Task: estimate the GFN1-xTB (tight binding) result for monoclinic Sn2SiGe7C10 [C2].
Answer: conventional cell volume (40 atoms) 497.0 Å³

Task: estimate the GGA-PBE result for vacancy-ordered double perovskite Cs2WCl6 [Fm-3m].
Answer: cell volume V 1181 Å³ and number of atoms in the cell 36

Q: What does GGA-PBE give for trigonal Al3PAsSb [P3m1]?
A: The cell volume is 148.0 Å³, the number of atoms in the cell is 6 and the volume per atom is 24.66 Å³.

Task: estimate the SevenNet-0 (machine-learned potential) result for CdZn2O3 [P3m1].
Answer: conventional cell volume (Z = 1) 83.08 Å³

Task: estimate the r2SCAN meta-GGA result for Ga4N3P [I-42m].
Answer: volume of the unit cell 213.4 Å³ and number of atoms in the cell 16

Q: What does r2SCAN+SOC give for tetragonal MgCa2Sr2 [I4/mmm]?
A: The unit cell volume (Z = 2) is 433.3 Å³.

Task: estimate the r2SCAN meta-GGA result for monoclinic Cu2SiSe2S [Cc].
Answer: cell volume V 465.6 Å³, number of atoms in the cell 24 and volume per atom 19.40 Å³

Task: estimate the r2SCAN meta-GGA result for orthorhombic Ga4Mg7Y5Si2 [Pmm2].
Answer: unit cell volume (Z = 1) 390.1 Å³

Task: estimate the PET-OMAD-S (machine-learned potential) result for NaSr2LaTe4 [P2/m].
Answer: volume of the unit cell (8 atoms) 276.8 Å³

Q: What does GGA-PBEsol give for monoclinic VNiTe4 [P2_1/m]?
A: The unit cell volume (Z = 2) is 285.4 Å³.

Task: estimate the MACE-MPA-0 (machine-learned potential) result for tetragonal HfTiCN [P4/mmm].
Answer: unit-cell volume 44.26 Å³, number of formula units Z 1 and volume per atom 11.07 Å³

Task: estimate the r2SCAN meta-GGA result for trigonal Cr2NaO4 [P-3].
Answer: unit-cell volume 206.0 Å³ and number of atoms in the cell 21

Q: What does HSEsol give for orthorhombic ZnBaSb2Te5 [Cmcm]?
A: The volume of the conventional unit cell is 1363 Å³ and the number of atoms in the cell is 36.

Task: estimate the r2SCAN meta-GGA result for monoclinic CaSr3Se8 [P2].
Answer: unit-cell volume 342.3 Å³ and number of atoms in the cell 12

Task: estimate the r2SCAN+rVV10 result for Ag2Se [Cmcm].
Answer: unit cell volume (12 atoms) 244.2 Å³

Q: What does CHGNet 0.3.0 (machine-learned potential) give for MnPt3 [P63/mmc]?
A: The unit cell volume (Z = 4) is 243.4 Å³.

Q: What does GGA-PBE give for kotulskite (PdTe)?
A: The unit cell volume (Z = 2) is 88.28 Å³.

Q: What does BEEF-vdW give for monoclinic Fe2Y2CGe2 [C2/m]?
A: The cell volume V is 227.5 Å³ and the number of formula units Z is 2.

Q: What does optB88-vdW give for tetragonal HgAuSc [P4/mmm]?
A: The unit cell volume is 117.8 Å³ and the number of formula units Z is 2.

Task: estimate the r2SCAN+rVV10 result for cubic SnCu4Ti [F-43m].
Answer: cell volume V (Z = 4) 332.4 Å³

Q: What does GGA-PBEsol give for CuCrTiS4 [Ima2]?
A: The volume of the unit cell is 472.1 Å³ and the number of formula units Z is 4.

Task: estimate the HSEsol result for orthorhombic PdSe2.
Answer: unit cell volume (Z = 4) 266.9 Å³

Q: What does r2SCAN meta-GGA give for tetragonal AlCdRh4Sc2 [P4/mmm]?
A: The unit-cell volume (Z = 1) is 124.2 Å³.

Q: What does B3LYP give for orthorhombic Cu2SiS3 [Cmc2_1]?
A: The cell volume V (24 atoms) is 451.0 Å³.